First-principles data

We ran r²SCAN+U on Ba7FeTi20O36 in Cm and found that its net moment per formula unit is 0.00 μB.

When ScMnGe in #139 is calculated with r²SCAN+rVV10 (remark: another spin order may be lower), the total magnetic moment per formula unit is 3.92 Bohr magnetons.

When CrCo₁₂Sn₃ in #123 is calculated with PBEsol (remark: doubtful; another spin order may be lower), the total spin moment is 10.04 μB/formula unit.

When Ca₃Au₂ in #148 is calculated with PBE, the total spin moment is 0.00 μB/formula unit.